Computed values

| Crystal | System | Functional | Remark | Zero phonon line (electron capture at charge 0) [eV] | Relaxation energy (electron capture at charge 0) [eV] | Mean phonon energy (electron capture at charge 0) [meV] | Lower bound on the Huang Rhys factor (electron capture at charge 0) | Classical barrier to nonradiative capture (electron capture at charge 0) [eV] |
|---|---|---|---|---|---|---|---|---|
| 1T-ZrS2 | nickel dopant on a zirconium site (Ni_Zr) | r2SCAN+rVV10 with HSE06 band edges | further charges may be stable | 0.89 | 0.52 | 29 | 17.5 | 0.07 |